When tetragonal TaTcIrIn in #131 is calculated with PET-OMAD-S (machine-learned potential), the unit cell volume is 128.2 Å³ and the number of atoms in the cell is 8.